Crystal; Theory; Remark; Barrier height for holes going from the film to the substrate [eV]; Barrier height for electrons going from the substrate to the film [eV]
hexagonal PrBr3(10-10) deposited on tetragonal InGaAs2(100) [zincblende (110)]; r2SCAN+rVV10 with HSE06 band edges; 4f levels left out; -2.75; 1.00
P63mc BeO(0001)B on P3221 SiO2(10-10), fit 4; r2SCAN+rVV10 with HSE06 band edges; -; 1.38; 3.11